{"formula": "La4Ag2Au5", "sg": "P2/m, no. 10", "xc": "DFT (r2SCAN)", "gold 5d occupation number per atom": 9.6, "occupied Au 5d band centre relative to E_F [eV]": -4.89}
{"formula": "BiO(NO3)", "sg": "Pcca", "xc": "r2SCAN shifted to the HSE06 gap + spin-orbit coupling", "index of refraction along a at a wavelength of 589 nm": 2.21, "refractive index n along [010] at λ = 589 nm": 2.32, "c-axis refractive index at 589 nm": 2.21}
{"formula": "Y2Pt", "sg": "Pnma, no. 62", "case": "(0 0 1) facet, Y-terminated, with Pt beneath", "xc": "DFT (r2SCAN)", "E_vac − E_F [eV]": 2.81}
{"formula": "Mn5Co2", "sg": "C2/m, no. 12", "xc": "DFT (r2SCAN)", "calculated density [g/cm3]": 7.33, "energy relative to competing phases [meV/atom]": 108, "energy of cohesion [eV per atom]": 3.74, "density of states at the Fermi level [per eV per atom]": 0.55}
{"formula": "PrCoB", "sg": "P4/nmm, no. 129", "xc": "r2SCAN+rVV10", "remark": "4f moments left out; the magnetic order is undecided", "magnetization M [Bohr magnetons per atom]": 0.10}
{"formula": "Pt2MnGa", "sg": "P4/mmm", "xc": "DFT (r2SCAN)", "magnetization M [Bohr magnetons per atom]": 0.00}
{"formula": "K3GaSb2", "sg": "Ibam, no. 72", "xc": "r2SCAN+rVV10", "heat of formation [eV per atom]": -0.53}
{"formula": "BaSrCoWO6", "sg": "R3m, no. 160", "xc": "r2SCAN+U", "mean-field ordering temperature [K]": 33, "Curie–Weiss temperature [K]": -33, "spin-wave bandwidth [meV]": 5.7, "highest magnon speed [km s⁻¹]": 4.9, "lowest spin-wave speed c_min [km s⁻¹]": 0.46}
{"formula": "YScSn", "sg": "P4/nmm, no. 129", "xc": "MACE-MPA-0 (machine-learned potential)", "lowest q = 0 optical phonon frequency ν_opt (minus sign if imaginary) [cm^-1]": 68.49}
{"formula": "LuInSe2", "sg": "R3m, no. 160", "xc": "DFT (PBEsol)", "lowest q = 0 optical phonon frequency ν_opt (minus sign if imaginary) [cm^-1]": 47.85}
{"formula": "half-Heusler ThNiSn(110)/cubic GaAs(110) stack", "xc": "r2SCAN+rVV10 with HSE06 band edges", "VBO (ThNiSn − GaAs) [eV]": 0.305, "CBO (ThNiSn − GaAs) [eV]": -0.769}
{"formula": "SrCaMg2Sn2", "sg": "P3m1, no. 156", "case": "holes", "xc": "r2SCAN + spin-orbit coupling", "remark": "The undoped crystal's own electrons and holes change the coefficient by 10 μV/K or more up to 10²⁰ per cm³ at 300 K, up to 10²⁰ at 600 K and up to 10²⁰ at 900 K, and the second set's often at heavier doping and lower temperature too. Those values, of which some even have their sign reversed, hang on the overlap, and on giving electrons and holes the same relaxation time. r2SCAN can close a real gap. HSE06 gives these bands no gap", "thermopower at 600 K for a doping level of 1e+18 cm⁻³ [uV/K]": -42, "thermopower at 600 K for a doping level of 1e+19 cm⁻³ [uV/K]": -41, "thermopower at 600 K for a doping level of 1e+20 cm⁻³ [uV/K]": -31, "thermopower at 600 K for a doping level of 1e+21 cm⁻³ [uV/K]": 41}
{"formula": "MgCdTe2", "sg": "R3m, no. 160", "xc": "r2SCAN+rVV10", "principal component of the electric field gradient at the magnesium site [×10²¹ V/m²]": 0.068, "asymmetry parameter of the electric field gradient at Mg": 0.00, "magnitude of the Mg quadrupole coupling constant [MHz]": 0.327, "highest-frequency Mg NQR line [MHz]": 0.098, "principal component of the electric field gradient at the cadmium site [×10²¹ V/m²]": -0.105, "asymmetry parameter of the electric field gradient at Cd": 0.00}
{"formula": "HfGa2", "sg": "I41/amd, no. 141", "xc": "DFT (r2SCAN)", "elastic shear modulus [GPa]": 71.8, "Young's modulus (Y) [GPa]": 178, "Poisson's coefficient ν": 0.24, "calculated density [g/cm3]": 10.2, "bulk modulus under hydrostatic loading [GPa]": 115, "universal anisotropy index A^U": 0.08}
{"formula": "Li4BaP2", "sg": "R-3m, no. 166", "xc": "PET-OMAD-S (machine-learned potential)", "bulk modulus B_0 [GPa]": 40}
{"formula": "Ag2HgSnSeS3", "sg": "Cm, no. 8", "case": "S vacancy (V_S), Wyckoff site 4b, x = 0.36, y = 0.26, z = 0.24, growth conditions minimizing the defect formation energy", "xc": "r2SCAN+rVV10 with HSE06 band edges", "remark": "further charges may be stable", "formation energy at the VBM for charge state +2 [eV]": 0.79, "formation energy at the VBM for charge state +1 [eV]": 1.46, "formation energy at the VBM for charge state 0 [eV]": 1.25}